Simulation summary

r2SCAN meta-GGA gives Au2Zn3 in Cmcm a mean Bader basin volume (Au) of 20.2 Å³ and a mean Bader basin volume (Zn) of 12.1 Å³.

r2SCAN meta-GGA predicts that Zr6O in Pnma has a mean Bader basin volume (Zr) of 22.2 Å³ and a mean Bader basin volume (O) of 10.3 Å³.

r2SCAN meta-GGA gives TlY(SeO4)2 in C2/m a mean Bader basin volume (Tl) of 31.8 Å³, a mean Bader basin volume (Y) of 12.7 Å³, a mean Bader basin volume (Se) of 8.5 Å³ and a mean Bader basin volume (O) of 18.1 Å³.

r2SCAN meta-GGA predicts that Ta6Mo5Mn in Immm has a mean Bader basin volume (Ta) of 15.7 Å³, a mean Bader basin volume (Mo) of 17.8 Å³ and a mean Bader basin volume (Mn) of 14.5 Å³.

r2SCAN+U predicts that NH4VP2O7 in P21/c has a mean Bader basin volume (N) of 14.9 Å³, a mean Bader basin volume (H) of 2.5 Å³, a mean Bader basin volume (V) of 8.0 Å³, a mean Bader basin volume (P) of 2.8 Å³ and a mean Bader basin volume (O) of 15.5 Å³.

r2SCAN meta-GGA predicts that MgIn12Bi3 in P4/mmm has a mean Bader basin volume (Mg) of 10.4 Å³, a mean Bader basin volume (In) of 27.6 Å³ and a mean Bader basin volume (Bi) of 32.6 Å³.

r2SCAN+U predicts that Ba3Fe2HfO9 in P-3m1 has a mean Bader basin volume (Ba) of 20.6 Å³, a mean Bader basin volume (Fe) of 7.2 Å³, a mean Bader basin volume (Hf) of 9.7 Å³ and a mean Bader basin volume (O) of 12.3 Å³.

r2SCAN meta-GGA gives La3AlSn3 in C2/m a mean Bader basin volume (La) of 26.1 Å³, a mean Bader basin volume (Al) of 19.2 Å³ and a mean Bader basin volume (Sn) of 36.6 Å³.

r2SCAN meta-GGA predicts that Ba2AgZn in Amm2 has a mean Bader basin volume (Ba) of 35.1 Å³, a mean Bader basin volume (Ag) of 38.8 Å³ and a mean Bader basin volume (Zn) of 35.1 Å³.

r2SCAN+rVV10 gives LiHCl2 in Cm a mean Bader basin volume (Li) of 3.7 Å³, a mean Bader basin volume (H) of 3.5 Å³ and a mean Bader basin volume (Cl) of 34.5 Å³.

r2SCAN meta-GGA gives Fe2CoZnN in P4/mmm a mean Bader basin volume (Fe) of 10.7 Å³, a mean Bader basin volume (Co) of 11.0 Å³, a mean Bader basin volume (Zn) of 13.1 Å³ and a mean Bader basin volume (N) of 8.1 Å³.

r2SCAN meta-GGA predicts that Sc3ZrSn2 in Cmmm has a mean Bader basin volume (Sc) of 13.8 Å³, a mean Bader basin volume (Zr) of 24.5 Å³ and a mean Bader basin volume (Sn) of 35.8 Å³.

r2SCAN+rVV10 gives LiAl5Se8 in P-42m a mean Bader basin volume (Li) of 3.7 Å³, a mean Bader basin volume (Al) of 6.4 Å³ and a mean Bader basin volume (Se) of 37.7 Å³.

r2SCAN+rVV10 predicts that LaMgInTe3 in Cmcm has a mean Bader basin volume (La) of 23.6 Å³, a mean Bader basin volume (Mg) of 7.2 Å³, a mean Bader basin volume (In) of 31.7 Å³ and a mean Bader basin volume (Te) of 48.8 Å³.

r2SCAN+rVV10 predicts that C7H11Cl4N2Sb in C2/c has a mean Bader basin volume (N) of 12.2 Å³, a mean Bader basin volume (H) of 5.7 Å³, a mean Bader basin volume (Sb) of 19.6 Å³, a mean Bader basin volume (C) of 9.6 Å³ and a mean Bader basin volume (Cl) of 32.9 Å³.

r2SCAN meta-GGA predicts that scandium metaphosphate in Cc has a mean Bader basin volume (Sc) of 8.3 Å³, a mean Bader basin volume (P) of 2.8 Å³ and a mean Bader basin volume (O) of 16.8 Å³.